orthorhombic TeO3 (tellurium(VI) oxide) in Pna2_1, no. 33 by r2SCAN → hole mass parallel to the c-axis 3.3 m_0, m*h,b 4.8 m_0, hole eff. mass (a direction) 12 m_0
rutile nickelous fluoride by HSE06 → computed minimum direct band gap 5.98 eV; vs experimental value: band gap 9.0 eV
monoclinic Fe2 O4 Tm1 in C2/m, no. 12 by r2SCAN+U → unscreened Drude ħω_p 1.83 eV, minimum unscreened plasma energy over polarizations 0.03 eV, lowest plasmon energy ħω_pl 1.36 eV, onset of interband transitions 1.54 eV, width of the transparency window above the plasmon 0.18 eV, total solar absorptance of an opaque surface 81 %
tetragonal Mg4 Sc5 in I4/mmm, no. 139 by r2SCAN → elastic stiffness C11 111 GPa, elastic stiffness C12 -2.2 GPa, elastic stiffness C13 34.4 GPa, elastic stiffness C33 74.4 GPa, elastic stiffness C44 42.9 GPa, elastic stiffness C66 8.7 GPa
monoclinic C4H14Cl4N2Pd in P2_1/c, no. 14 by r2SCAN+rVV10 → n(N 2p) per atom summed over filled states 3.9, normalized first moment of the occupied N 2p projected density of states about the VBM -8.43 eV, n(H 1s) per atom summed over filled states 0.6, normalized first moment of the occupied H 1s projected density of states about the VBM -6.55 eV, n(Pd 4d) per atom summed over filled states 8.8, normalized first moment of the occupied Pd 4d projected density of states about the VBM -1.73 eV
tetragonal Au1 C1 Fe1 La2 in P4/mmm, no. 123 by r2SCAN → CIE L* 76, a* coordinate in CIELAB color space 0.00, CIELAB yellow-blue coordinate b* 2, C* (CIELAB color) 2
cubic Fe1 Sc1 Zn4 in F-43m, no. 216 by r2SCAN → site-resolved magnetic moment (Zn) 0.00 Bohr magnetons
orthorhombic Co2 Hf1 Mo1 Si4 in Pmmm, no. 47 by PBEsol → formation enthalpy -0.39 eV atom⁻¹
monoclinic C3 Ge3 Nb4 V2 in C2/c, no. 15 by r2SCAN → PDOS(EF) of niobium 4d orbitals per eV per atom of Nb 0.52, PDOS(EF) of vanadium 3d orbitals per eV per atom of V 1.07, PDOS(EF) of germanium 4s orbitals per eV per atom of Ge 0.032, PDOS(EF) of germanium 4p orbitals per eV per atom of Ge 0.21, PDOS(EF) of carbon 2p orbitals per eV per atom of C 0.077
monoclinic Cu2 Se3 Ti1 in C2/m, no. 12 by r2SCAN → energy above the convex hull 0.0 meV per atom, energy of cohesion 4.11 eV atom⁻¹, crystallographic density Dx 5.83 g cm⁻³
orthorhombic Bi1 La1 O7 Ru2 in Imma, no. 74 by r2SCAN → DOS(EF) (with SOC) 0.20 per eV per atom
tetragonal Al1 Co2 Cu1 in P4/mmm, no. 123 by EAM (force field) → minimum optical phonon frequency ω_min at the Γ point (imaginary modes negative) 161.3 cm^-1